| formula | space group | case | functional | result |
|---|---|---|---|---|
| In1 Ni2 Pd1 Sb1 | P3m1 | at 2.5 GPa | r2SCAN+rVV10 | DOS within ~0.2 eV of E_F 0.495 states/eV per atom |
| Al1 B1 Mn1 | C2/m | - | r2SCAN meta-GGA | log-log slope of magnetic moment versus volume 10.5; B 140 GPa |